monoclinic Cs2KGaI4 (P2/m, monoclinic) by r2SCAN+rVV10 shifted to the HSE06 gap -> RI at 589 nm (38° from the c axis) 1.95, refractive index n at 19° from [100] (λ = 589 nm) 1.96, refractive index at 589 nm for light polarized along b 1.97
C2O5F2 (P41212) by r2SCAN+rVV10 shifted to the HSE06 gap -> n_⊥c (λ = 589 nm) 1.52, refractive index along the c axis at 589 nm 1.53
monoclinic LiTeO2Cl (P21/m, monoclinic) by r2SCAN+rVV10 shifted to the HSE06 gap -> refractive index n at 49° from [100] (λ = 589 nm) 1.94, refractive index at 589 nm for light polarized along b 2.08, RI at 589 nm (26° from the c axis) 2.25
monoclinic Cs2ThSnTe4 (P2/m, monoclinic) by r2SCAN+rVV10 shifted to the HSE06 gap -> RI at 589 nm (close to the ab-plane normal) 2.83, refractive index at 589 nm for light polarized along b 3.58, refractive index n at 3° from [100] (λ = 589 nm) 3.85
monoclinic NiSnF4 (C2/c, monoclinic) by r2SCAN+U shifted to the HSE06 gap -> refractive index at 589 nm for light polarized along b 1.69, refractive index n at 15° from [100] (λ = 589 nm) 1.71, RI at 589 nm (35° from the c axis) 1.72
tetragonal SrCrO3 (strontium chromite) (P4/mbm, tetragonal) by r2SCAN+U shifted to the HSE06 gap -> n_⊥c (λ = 589 nm) 2.97, refractive index along the c axis at 589 nm 3.29
monoclinic Rb3CuO2 (P21/c, monoclinic) by r2SCAN shifted to the HSE06 gap -> RI at 589 nm (3° from the c axis) 1.81, refractive index at 589 nm for light polarized along b 1.83, n (λ = 589 nm, E nearly ⊥ bc) 1.83
orthorhombic Ba3AsN (Pnma, orthorhombic) by r2SCAN+rVV10 shifted to the HSE06 gap -> RI at 589 nm (along a) 3.23, refractive index at 589 nm for light polarized along b 3.12, refractive index along the c axis at 589 nm 3.13
Tl2PbHfSe4 (C2/c) by r2SCAN+rVV10 shifted to the HSE06 gap -> RI at 589 nm (close to the ab-plane normal) 3.66, refractive index at 589 nm for light polarized along b 3.79, refractive index n at 9° from [100] (λ = 589 nm) 3.84
orthorhombic Li2CuN (Pnma, orthorhombic) by r2SCAN shifted to the HSE06 gap -> RI at 589 nm (along a) 3.35, refractive index at 589 nm for light polarized along b 2.59, refractive index along the c axis at 589 nm 2.88
monoclinic PaTaO5 (C2/c, monoclinic) by r2SCAN shifted to the HSE06 gap -> refractive index along the c axis at 589 nm 2.11, refractive index at 589 nm for light polarized along b 2.13, RI (589 nm, ⊥ bc plane) 2.25
triclinic C17H15N3S2 (P-1, triclinic) by r2SCAN+rVV10 shifted to the HSE06 gap -> RI at 589 nm (34° from the c axis) 1.68, refractive index n at 50° from [100] (λ = 589 nm) 2.05, n (λ = 589 nm, E at 37° to b) 2.13
orthorhombic Tl2AgF7 (Cmmm, orthorhombic) by r2SCAN shifted to the HSE06 gap -> RI at 589 nm (along a) 1.68, refractive index at 589 nm for light polarized along b 1.69, refractive index along the c axis at 589 nm 1.65
monoclinic Ba2NbN3 (C2/c, monoclinic) by r2SCAN shifted to the HSE06 gap -> n (λ = 589 nm, E nearly ⊥ bc) 2.53, refractive index at 589 nm for light polarized along b 2.60, RI at 589 nm (9° from the c axis) 2.61
YBi2S4Cl (C2/m) by r2SCAN shifted to the HSE06 gap+SOC -> refractive index n at 8° from [100] (λ = 589 nm) 3.16, RI at 589 nm (close to the ab-plane normal) 3.42, refractive index at 589 nm for light polarized along b 3.44
tetragonal NpPS4 (I41/acd, tetragonal) by r2SCAN shifted to the HSE06 gap -> n_⊥c (λ = 589 nm) 2.41, refractive index along the c axis at 589 nm 2.46